With DFT-LDA, we obtain for KCdAs in P4/nmm a unit cell volume (Z = 2) of 152.6 Å³. Calculations on rock-salt InP in Fm-3m with r²SCAN yield a unit cell volume (8 atoms) of 166.0 Å³. Calculations on Co₂FeGa in Fm3̄m with rVV10 yield a unit cell volume of 189.8 Å³ and a number of atoms in the cell of 16. Calculations on KTm₂Cu₃Se₅ in Cmcm with r²SCAN yield a unit cell volume (44 atoms) of 972.4 Å³. Calculations on ordered TaGe₀.₂₅Sn₀.₇₅ in P4̄3m with rev-vdW-DF2 yield a unit cell volume (8 atoms) of 238.5 Å³. With HSE03, we obtain for RhPdNi₂Ge₂ in P4mm a unit cell volume (6 atoms) of 78.42 Å³. With r²SCAN, we obtain for Ti₃B₄ in Immm a unit cell volume of 135.5 Å³ and a number of formula units Z of 2. With r2SCAN+rVV10, we obtain for Sc₂Si₂N₄Se in P2₁/c a unit cell volume (Z = 8) of 1017 Å³. Calculations on Ba2TlNbO6 in C2/m with r²SCAN yield a unit cell volume (Z = 2) of 299.5 Å³. With SevenNet-0 (machine-learned potential), we obtain for CaCoB in P4/nmm a unit cell volume (6 atoms) of 105.3 Å³. With GGA-PBEsol, we obtain for CsZnSb in P6̄m2 a unit cell volume (Z = 1) of 105.6 Å³. Calculations on NaMn₂F₅ in Cmcm with r2SCAN+U yield a unit cell volume of 473.9 Å³ and a number of formula units Z of 4. With GGA-PBE, we obtain for Ag₃NbSe₄ in P4̄3m a unit cell volume of 244.4 Å³ and a number of atoms in the cell of 8. Calculations on PtS₂O₈ in C2/m with HSE06+D3 yield a unit cell volume (22 atoms) of 296.7 Å³ and a volume per atom of 13.49 Å³. Calculations on AgRhO₂ in R3̄m with GGA-PBE (remark: doubtful: it relaxed to a cell whose proportions differ from the given one's by over 8%) yield a unit cell volume (hexagonal axes, 12 atoms) of 154.7 Å³. With GGA-PBEsol, we obtain for TaRhNi₄ in F4̄3m a unit cell volume (24 atoms) of 283.3 Å³.